DFT results

Within PBE+U, triclinic Li6CoB4O10 (P-1) (remark: another spin order may be lower) is found to have a total spin moment of 3.00 μB per formula unit. Within DFT (PBE), Pa3Te (Pm-3m) is found to have a total magnetic moment of 0.00 μB/formula unit. Within r2SCAN+rVV10, NaTi2S4 (P2/m) (remark: the magnetic order is undecided) is found to have a net moment per formula unit of 0.1 μB. Within DFT (r2SCAN), monoclinic GdMoO5 (P21/c) (remark: the magnetic order is undecided) is found to have a magnetic moment of 0.00 μB per formula unit. HfTi12 (P63/m) was studied in DFT (r2SCAN), where its net moment per formula unit equals 0.00 μB. Within revTPSS, trigonal AlCoNi (P3m1) (remark: another spin order may be lower) is found to have a magnetic moment of 1.52 μB per formula unit. Within PBE+U, monoclinic Rb3FeSi2O7 (C2/c) is found to have a magnetic moment of 0.00 μB per formula unit. Within DFT (r2SCAN), cubic GdO2 (Fm-3m) (remark: another spin order may be lower) is found to have a M_tot of 6.0 μB per formula unit. orthorhombic zinc(II) fluoride (Pbcn) was studied in hybrid DFT (HSE06), where its net magnetic moment equals 0.00 μB per formula unit. orthorhombic magnesium tin nitride (Pna21) was studied in DFT (r2SCAN), where its magnetic moment equals 0.00 μB/formula unit. orthorhombic Zn4TiO5 (Pmn21) was studied in r2SCAN+U, where its total spin moment equals 0.00 μB per formula unit. Within hybrid DFT (HSE06), monoclinic Cu10Mg5Hf3Ti2O20 (C2/m) is found to have a total magnetic moment per formula unit of 0.00 μB.